Calculations on LaAg3Zn2 in P6/mmm with HSE06 hybrid DFT yield a cell volume V of 123.0 Å³ and a number of atoms in the cell of 6.
With r2SCAN meta-GGA, we obtain for CaSc₂TlC in P4/mmm a conventional cell volume (Z = 1) of 103.9 Å³.
With DFT (PBEsol), we obtain for SnAs₄S₇ in Cm a unit-cell volume (Z = 2) of 519.7 Å³ and a volume per atom of 21.65 Å³.
Calculations on Ba₂Pt₃In₅ in Ibam with r2SCAN meta-GGA yield a volume of the unit cell (40 atoms) of 1036 Å³.
With r2SCAN+rVV10, we obtain for ordered Mg₀.₂₅Hg₀.₅Cd₀.₂₅Te in I-42m a conventional cell volume of 549.4 Å³ and a number of atoms in the cell of 16.
Calculations on RuPt₂CoGe₂ in P-6m2 with MACE-MPA-0 (machine-learned potential) yield a cell volume V of 84.56 Å³ and a number of formula units Z of 1.
With r2SCAN meta-GGA, we obtain for NaGaO₂ in I-42d a cell volume V (Z = 4) of 205.9 Å³.
With DFT (PBE), we obtain for Dy₃MnAlS₇ in P6₃ a volume of the unit cell (24 atoms) of 481.2 Å³.
Calculations on RbMgCrCl₆ in P312 with PET-OMat-S (machine-learned potential) yield a unit-cell volume (9 atoms) of 261.9 Å³ and a volume per atom of 29.10 Å³.
Calculations on C15 NdPt₂ with DFT (PBEsol) yield a cell volume V of 455.0 Å³, a number of atoms in the cell of 24 and a volume per atom of 18.96 Å³.
With r2SCAN meta-GGA, we obtain for RuB in P-6m2 a unit cell volume (Z = 1) of 20.10 Å³.
With PET-OMat-S (machine-learned potential), we obtain for Y₂ZrCu₃ in P-3m1 a cell volume (6 atoms) of 117.9 Å³.
Calculations on Li₃InP₂ in P4₂/nmc with HSE06 hybrid DFT yield a volume of the conventional unit cell (Z = 2) of 214.1 Å³.
With r2SCAN meta-GGA, we obtain for CoIr in Pmma a unit cell volume of 50.56 Å³, a number of formula units Z of 2 and a volume per atom of 12.64 Å³.
With r2SCAN meta-GGA, we obtain for Pt₅Ru in Cmmm a unit cell volume (Z = 2) of 180.4 Å³.
With HSE06 hybrid DFT, we obtain for PbC₂Si₅ in Cm a cell volume (Z = 2) of 253.8 Å³.
With r2SCAN meta-GGA, we obtain for eta2-CuAl in C2/m a unit cell volume (20 atoms) of 273.0 Å³.
Calculations on Sc4SeS2 in R-3m with r2SCAN meta-GGA yield a unit-cell volume (hexagonal axes, Z = 3) of 417.8 Å³.
With MEAM (force field), we obtain for Co₄NiAl₅ in P4/m a cell volume V of 117.6 Å³ and a number of formula units Z of 1.
Calculations on Y2AuO2 in I4/mmm with MS0 yield a volume of the conventional unit cell (10 atoms) of 178.0 Å³.
With PET-OMAD-S (machine-learned potential), we obtain for CaMgSe₂ in P-4m2 a unit cell volume (Z = 1) of 120.4 Å³ and a volume per atom of 30.10 Å³.
With r2SCAN meta-GGA, we obtain for MgTiCu₂ in P4/mmm a unit-cell volume (Z = 1) of 59.40 Å³ and a volume per atom of 14.85 Å³.
Calculations on CuBiO2 in P21/m with LDA+U yield a unit cell volume of 122.5 Å³, a number of formula units Z of 2 and a volume per atom of 15.32 Å³.
Calculations on double perovskite Ba₂CdWO₆ with PET-OMat-S (machine-learned potential) yield a unit cell volume (40 atoms) of 612.1 Å³.